Ni4CuZn3 (space group R-3m); r2SCAN; formation energy relative to the convex hull: 15 meV/atom; cohesive energy of the solid: 3.54 eV atom⁻¹; DOS at the Fermi level: 0.50 per eV per atom; bare electronic specific heat coefficient γ: 9.44 mJ/(mol K²); ρ: 9.03 g/cc
BCCo₂ (space group P-6m2, #187); PBEsol+DMFT; Sommerfeld coefficient γ: 5.240 mJ/(mol K²)
L10 MnPd (space group P4/mmm, #123); PBEsol, quasi-harmonic to first order, at constant pressure, with the electrons' part, if any; constant-pressure heat capacity at 300 K calculated with PBEsol: 48.2 J/(mol K)
CuNi₄Si (space group C2/m, #12); r2SCAN; formation energy relative to the convex hull: 94 meV/atom; cohesive energy of the solid: 4.73 eV atom⁻¹; DOS at the Fermi level: 0.61 per eV per atom; bare electronic specific heat coefficient γ: 8.64 mJ/(mol K²); ρ: 8.49 g/cc
FeIr (space group C2/m, #12); r2SCAN; formation energy relative to the convex hull: 79 meV/atom; cohesive energy of the solid: 6.02 eV atom⁻¹; DOS at the Fermi level: 0.74 per eV per atom; bare electronic specific heat coefficient γ: 3.48 mJ/(mol K²); ρ: 15.47 g/cc; formation enthalpy with spin-orbit coupling: -0.122 eV atom⁻¹
Al₃Co (space group Immm, #71); PBEsol+DMFT; Sommerfeld coefficient γ: 3.748 mJ/(mol K²)
Bi₃S₂Te (space group P-3m1, #164); r2SCAN+rVV10; S_vib(50 K): 59.4 J/(mol K); S_vib(100 K): 127.8 J/(mol K); S_vib(200 K): 218.4 J/(mol K); S_vib(298 K): 275.4 J/(mol K); S_vib(600 K): 378.0 J/(mol K); S_vib(1000 K): 454.2 J/(mol K)
CuLiNi₄ (space group P2/m, #10); PBEsol+DMFT; Sommerfeld coefficient γ: 69.42 mJ/(mol K²)
Ga₂La₃Ru₂ (space group P2₁/m, #11); r2SCAN; formation energy relative to the convex hull: 42 meV/atom; cohesive energy of the solid: 4.83 eV atom⁻¹; DOS at the Fermi level: 0.75 per eV per atom; bare electronic specific heat coefficient γ: 12.39 mJ/(mol K²); ρ: 7.66 g/cc
Be₄MgSSe₄ (space group R3m, #160), element: Mg; r2SCAN+rVV10, harmonic, at constant volume; lattice specific heat at 298 K in the harmonic approximation (r2SCAN): 202 J/(mol K)
Ba₂NiO₆Sb (space group Fm-3m, #225); PBEsol+DMFT; Sommerfeld coefficient γ: 11.56 mJ/(mol K²)
CaO₆TeZn₂ (space group R3, #146); r2SCAN; heat capacity C_v at 50 K: 34 J/(mol K); heat capacity C_v at 100 K: 84 J/(mol K); heat capacity C_v at 200 K: 154 J/(mol K); heat capacity C_v at 298 K: 192 J/(mol K); heat capacity C_v at 600 K: 232 J/(mol K); heat capacity C_v at 1000 K: 243 J/(mol K)